Computed values

## Ta₆FeGa (#200)
r²SCAN results
elastic shear modulus: 95.8 GPa
modulus of elasticity: 246 GPa
Poisson's ratio (μ): 0.29
mass density: 15 g/cc
bulk modulus of elasticity: 192 GPa
Ranganathan–Ostoja-Starzewski anisotropy index: 0.51